Computed values

compound & space group & system & method & remark & result \\
\hline
Ti2MnAu9 & P4/mmm & - & optPBE-vdW & - & net spin moment 0.65 μB per atom \\
cubic silicon (Si) & Ia$\bar{3}$ & n-type carriers & r2SCAN with spin–orbit coupling & The undoped crystal's own electrons and holes change the coefficient by 10 μV/K or more up to 10²⁰ per cm³ at 300 K, up to 10²⁰ at 600 K and up to 10²⁰ at 900 K, and the second set's often at heavier doping and lower temperature too. Those values hang on the overlap, and on giving electrons and holes the same relaxation time. r2SCAN can close a real gap. HSE06 gives these bands no gap & Seebeck coefficient at 900 K and a carrier concentration of 1e+18 cm⁻³ -19 μV K⁻¹; Seebeck coefficient at 900 K and a carrier concentration of 1e+19 cm⁻³ -23 μV K⁻¹; Seebeck coefficient at 900 K and a carrier concentration of 1e+20 cm⁻³ -70 μV K⁻¹; Seebeck coefficient at 900 K and a carrier concentration of 1e+21 cm⁻³ -143 μV K⁻¹ \\
monoclinic Ca$_5$NbN$_5$ & Cm & - & r2SCAN shifted to the HSE06 gap & - & computed offset of the absorption onset above the band gap 0.16 eV; lowest photon energy with direct absorption coefficient α$_{dir}$ ≥ 10 μm⁻¹ 2.29 eV; absorption coefficient at 589 nm from direct transitions 5.3 per μm; limiting efficiency of a 0.5-micrometre-thick solar cell based on the direct absorption spectrum 25.6 % \\
rhombohedral Ag$_{24}$OS$_7$F$_8$ & R3 & - & r2SCAN, without spin-orbit coupling, at 300 K & - & electron density-of-states effective mass 0.38 m_0; valence-band DOS effective mass 3.90 m_0 \\
hexagonal Sc$_3$Ir$_3$Ge$_2$B & P$\bar{6}$2m & - & r2SCAN meta-GGA & - & unscreened intraband plasma energy 4.91 eV; lowest unscreened intraband plasma energy over electric-field directions 1.72 eV; lowest bulk plasmon energy 18.37 eV; interband transition threshold 0.39 eV; solar absorptivity of the opaque material 43 %; luminous transmittance T$_{lum}$ for a 10 nm thin film 27 % \\
orthorhombic Sc$_6$Ni$_2$Ga & Immm & - & r2SCAN meta-GGA & - & bulk resistivity times mean free path along the axis where the product is largest 41.5 ×10⁻¹⁶ Ω m² \\
Ti$_3$Tc on Al$_2$O$_3$ & - & - & r2SCAN meta-GGA & a learned potential made the glass & work function of the separated electrode 3.54 eV; unrelaxed work of separation 3.69 J/m^2 \\
orthorhombic Ag$_2$GeTe$_3$ & Imm2 & - & r2SCAN+rVV10 & - & average volume per atom 30.8 Å3/atom \\